At the r²SCAN level, Mn6Ni16Si7 [Fm-3m] shows a hull distance of 0.0 meV per atom, a cohesive energy E$_c$ of 4.88 eV/atom, a DOS at the Fermi level of 0.56 per eV per atom, a γ$_{bare}$ of 38.6 mJ/(mol K²) and a crystal density of 7.22 g/cm^3.
According to r²SCAN, the magnesium cobalt silicide MgCoSi [P4/nmm] has a hull distance of 1 meV per atom, a cohesive energy E$_c$ of 4.02 eV/atom, a DOS at the Fermi level of 0.39 per eV per atom, a γ$_{bare}$ of 2.79 mJ/(mol K²) and a crystal density of 4.26 g/cm^3.
According to r2SCAN+U, the sodium nickel osmium oxide Na$_3$NiOs$_2$O$_9$ [P$\bar{3}$m1] has a hull distance of 48 meV per atom, a DOS at the Fermi level of 0.18 per eV per atom, a γ$_{bare}$ of 6.1 mJ/(mol K²), a crystal density of 6.37 g/cm^3 and a ΔE$_f$ with SOC of -1.453 eV/atom.
According to r²SCAN, the Sc-Zr-In compound Sc$_3$Zr$_3$In$_2$ [Pmmm] has a hull distance of 44 meV per atom, a cohesive energy E$_c$ of 4.54 eV/atom, a DOS at the Fermi level of 0.72 per eV per atom, a γ$_{bare}$ of 13.52 mJ/(mol K²) and a crystal density of 5.84 g/cm^3.
According to r²SCAN, the La-Pd-Zn compound La$_4$PdZn [F$\bar{4}$3m] has a hull distance of 48 meV per atom, a cohesive energy E$_c$ of 3.92 eV/atom, a DOS at the Fermi level of 0.93 per eV per atom, a γ$_{bare}$ of 13.14 mJ/(mol K²) and a crystal density of 6.75 g/cm^3.
According to r²SCAN, Ti3Ni2Pd2As4 [Pm] has a hull distance of 13 meV per atom, a cohesive energy E$_c$ of 4.66 eV/atom, a DOS at the Fermi level of 0.17 per eV per atom, a γ$_{bare}$ of 4.3 mJ/(mol K²) and a crystal density of 7.46 g/cm^3.
According to r2SCAN+rVV10, Ba2SrIn2Bi4 [C2/m] has a hull distance of 0.0 meV per atom, a cohesive energy E$_c$ of 3.23 eV/atom, a DOS at the Fermi level of 0.20 per eV per atom, a γ$_{bare}$ of 4.14 mJ/(mol K²), a crystal density of 7.33 g/cm^3 and a ΔE$_f$ with SOC of -0.795 eV/atom.
At the r2SCAN+U level, A-site-ordered BaMn$_2$O$_6$Y [C2/m] shows a hull distance of 60 meV per atom, a DOS at the Fermi level of 0.12 per eV per atom, a γ$_{bare}$ of 2.9 mJ/(mol K²) and a crystal density of 6.18 g/cm^3.
At the r2SCAN+rVV10 level, FeOTe [Pmma] shows a hull distance of 217 meV per atom, a cohesive energy E$_c$ of 4.21 eV/atom, a DOS at the Fermi level of 0.57 per eV per atom, a γ$_{bare}$ of 4.05 mJ/(mol K²), a crystal density of 6.60 g/cm^3 and a ΔE$_f$ with SOC of -0.784 eV/atom.
At the r²SCAN level, GeN$_3$Ti$_4$ [P6$_3$/mmc] shows a hull distance of 10 meV per atom, a cohesive energy E$_c$ of 6.24 eV/atom, a DOS at the Fermi level of 0.45 per eV per atom, a γ$_{bare}$ of 8.48 mJ/(mol K²) and a crystal density of 5.73 g/cm^3.
At the r²SCAN level, the cobalt palladium silicide CoPdSi$_4$ [R$\bar{3}$m] shows a hull distance of 75 meV per atom, a cohesive energy E$_c$ of 4.88 eV/atom, a DOS at the Fermi level of 0.16 per eV per atom, a γ$_{bare}$ of 2.28 mJ/(mol K²) and a crystal density of 5.48 g/cm^3.
At the r²SCAN level, the Cu-Au-In compound Cu$_3$AuIn [Imma] shows a hull distance of 74 meV per atom, a cohesive energy E$_c$ of 3.54 eV/atom, a DOS at the Fermi level of 0.26 per eV per atom, a γ$_{bare}$ of 3.05 mJ/(mol K²), a crystal density of 11.39 g/cm^3 and a ΔE$_f$ with SOC of -0.047 eV/atom.
At the r²SCAN level, the Hf-Fe-In compound Hf$_4$Fe$_2$In$_5$ [P2/m] shows a hull distance of 7 meV per atom, a cohesive energy E$_c$ of 4.50 eV/atom, a DOS at the Fermi level of 0.40 per eV per atom, a γ$_{bare}$ of 10.4 mJ/(mol K²), a crystal density of 10.52 g/cm^3 and a ΔE$_f$ with SOC of -0.252 eV/atom.
At the r²SCAN level, the Sr-Rh-Ag compound Sr$_2$RhAg$_2$ [C2/m] shows a hull distance of 81 meV per atom, a cohesive energy E$_c$ of 3.16 eV/atom, a DOS at the Fermi level of 0.41 per eV per atom, a γ$_{bare}$ of 4.90 mJ/(mol K²) and a crystal density of 6.23 g/cm^3.
At the r²SCAN level, the Fe-Rh-Ir compound FeRhIr$_2$ [P4/mmm] shows a hull distance of 53 meV per atom, a cohesive energy E$_c$ of 6.16 eV/atom, a DOS at the Fermi level of 0.88 per eV per atom, a γ$_{bare}$ of 8.28 mJ/(mol K²), a crystal density of 16.61 g/cm^3 and a ΔE$_f$ with SOC of -0.082 eV/atom.
At the r²SCAN level, tetragonal Mn2NiGa [I-4m2] shows a hull distance of 26 meV per atom, a cohesive energy E$_c$ of 3.75 eV/atom, a DOS at the Fermi level of 0.64 per eV per atom, a γ$_{bare}$ of 6.04 mJ/(mol K²) and a crystal density of 7.72 g/cm^3.
At the r²SCAN level, Ca2NiPd3Ge4 [P-4m2] shows a hull distance of 54 meV per atom, a cohesive energy E$_c$ of 4.30 eV/atom, a DOS at the Fermi level of 0.47 per eV per atom, a γ$_{bare}$ of 11.0 mJ/(mol K²) and a crystal density of 6.81 g/cm^3.
At the r²SCAN level, MgTiAu2 [Pmmm] shows a hull distance of 22 meV per atom, a cohesive energy E$_c$ of 3.83 eV/atom, a DOS at the Fermi level of 0.52 per eV per atom, a γ$_{bare}$ of 4.84 mJ/(mol K²), a crystal density of 11.24 g/cm^3 and a ΔE$_f$ with SOC of -0.546 eV/atom.
At the r²SCAN level, Nb4C2SbS [P-6m2] shows a hull distance of 39 meV per atom, a cohesive energy E$_c$ of 6.52 eV/atom, a DOS at the Fermi level of 0.45 per eV per atom, a γ$_{bare}$ of 8.48 mJ/(mol K²), a crystal density of 7.69 g/cm^3 and a ΔE$_f$ with SOC of -0.712 eV/atom.
According to r²SCAN, the La-Mg-Ni-Pd compound La$_2$Mg$_4$NiPd [Amm2] has a hull distance of 3 meV per atom, a cohesive energy E$_c$ of 3.30 eV/atom, a DOS at the Fermi level of 0.56 per eV per atom, a γ$_{bare}$ of 10.56 mJ/(mol K²) and a crystal density of 4.86 g/cm^3.
At the r²SCAN level, the Pd-Pt-Ag compound Pd$_4$Pt$_4$Ag [I4/mmm] shows a hull distance of 31 meV per atom, a cohesive energy E$_c$ of 4.68 eV/atom, a DOS at the Fermi level of 1.40 per eV per atom, a γ$_{bare}$ of 29.70 mJ/(mol K²), a crystal density of 15.88 g/cm^3 and a ΔE$_f$ with SOC of -0.023 eV/atom.
At the r²SCAN level, AlCuMg$_3$PdY$_3$ [P$\bar{6}$] shows a hull distance of 15 meV per atom, a cohesive energy E$_c$ of 3.65 eV/atom, a DOS at the Fermi level of 0.82 per eV per atom, a γ$_{bare}$ of 17.28 mJ/(mol K²) and a crystal density of 4.44 g/cm^3.
According to r²SCAN, Ca3RhIn2 [C2/c] has a hull distance of 71 meV per atom, a cohesive energy E$_c$ of 3.23 eV/atom, a DOS at the Fermi level of 0.42 per eV per atom, a γ$_{bare}$ of 6.00 mJ/(mol K²) and a crystal density of 4.64 g/cm^3.
At the r²SCAN level, BaLaPd2As2 [P-3m1] shows a hull distance of 0.0 meV per atom, a cohesive energy E$_c$ of 4.58 eV/atom, a DOS at the Fermi level of 0.26 per eV per atom, a γ$_{bare}$ of 3.66 mJ/(mol K²) and a crystal density of 7.27 g/cm^3.